Within DFT-r2SCAN, Ca3La2N4 (space group #58) is found to have a magnetization M of 0.00 Bohr magnetons per atom.
C on Si's site next to P on Si's site in β-Si3N4 (space group P63/m) was studied in DFT-HSE06 (remark: shallow levels aren't counted), where its highest charge state in which the defect is stable equals 1 e.
B19 TiAu was studied in MACE-MPA-0 (machine-learned potential), where its lowest zone-center optical phonon frequency (negative if imaginary) equals 58.51 1/cm.
Within r2SCAN shifted to the HSE06 gap, Ba5GaRh2O11 (space group #62) is found to have a zero-frequency electronic refractive index of 2.69, an ε∞ of 7.26, a zero-frequency electronic birefringence Δn(0) of 0.455, a refractive-index anisotropy at 589 nm of 1.222, an optical absorption edge at 1 μm⁻¹ (direct transitions only) of 1.20 eV and a calculated energy difference ΔE (absorption onset minus band gap) of 0.12 eV.
Within DFT-r2SCAN, a substitutional Si impurity at the N site (next to 3 Mg, 1 Ti and 2 Zr) in ordered MgZr0.5Ti0.5N2 (space group #10) (substituted fraction x = 1/16) is found to have a calculated widest DOS gap near the Fermi level EF of 0.344 eV and a calculated electronic gap between occupied and empty levels of 0.000 eV.
Within r2SCAN+rVV10, TlBa2YS5 (space group #36) is found to have a Bader volume averaged over Tl sites of 22.4 Å³, a Bader volume averaged over Ba sites of 25.9 Å³, a Bader volume averaged over Y sites of 14.8 Å³ and a Bader volume averaged over S sites of 30.1 Å³.
Within DFT-r2SCAN, TiFe4Cu (space group #216) is found to have a smallest iron–iron separation d_min of 2.37 Å, a dNN(Ti–Fe) of 2.79 Å and a dNN(Fe–Cu) of 2.80 Å.
Within PBEsol0, ordered K0.75Rb0.25MgBi (space group #107) is found to have an aggregate shear-wave velocity VS of 1.734 km s⁻¹ and a Debye temperature ΘD from the average sound velocity of 178.0 K.